r2SCAN gives K1 Te2 Zr1 (space group R3m, No. 160) a unit cell volume (hexagonal axes) of 379.8 Å³ and a number of atoms in the cell of 12.

r2SCAN gives Cu1 K4 O4 (space group C2/m, No. 12) a unit cell volume (Z = 2) of 318.2 Å³ and a volume per atom of 17.68 Å³.

MACE-MPA-0 (machine-learned potential) predicts that Ba2 Mn1 O6 Te1 (space group P4/mmm, No. 123) has a volume of the unit cell (10 atoms) of 147.9 Å³.

PET-OMat-S (machine-learned potential) gives As1 Ba1 Bi1 Pd2 (space group Fmmm, No. 69) a volume of the unit cell (Z = 8) of 985.2 Å³ and a volume per atom of 24.63 Å³.

SevenNet-l3i5+D3(BJ) (machine-learned potential) gives Hf1 O4 Si1 (space group R-3m, No. 166) a conventional cell volume (hexagonal axes) of 805.6 Å³ and a number of formula units Z of 6.

rVV10 predicts that Br4 Nb1 O1 Tl1 (space group C2, No. 5) has a unit cell volume of 385.0 Å³, a number of atoms in the cell of 14 and a volume per atom of 27.50 Å³.

r2SCAN predicts that Pt7 Sb2 Sn1 (space group I4/mmm, No. 139) has a unit cell volume of 362.2 Å³, a number of formula units Z of 2 and a volume per atom of 18.11 Å³.

r2SCAN gives NiAs-type IrSn a unit cell volume (Z = 2) of 77.91 Å³.